crystal, symmetry, system, method, result
B1 MgO, -, "under biaxial strain of +2% in the (111) plane, other dimensions fixed", PET-OMAD-S (machine-learned potential), ΔE vs. the undeformed cell 9.265 meV per atom; mean in-plane stress (negative in compression) 7.455 GPa
rhombohedral NaNCO, R3m, ε_biax = -1% in the (11-20) plane, AM05, ΔE vs. the undeformed cell 0.805 meV per atom; mean in-plane stress (negative in compression) -0.614 GPa
rhombohedral BaTiO3, R3m, -1.5% uniaxial strain along [0001], PET-MAD-S 1.6 (machine-learned potential), ΔE vs. the undeformed cell 2.136 meV per atom; uniaxial stress (tension positive) -3.587 GPa
rock-salt SrS, -, ε_biax = +3% in the (111) plane, DFT-LDA, ΔE vs. the undeformed cell 13.69 meV per atom; mean in-plane stress (negative in compression) 2.751 GPa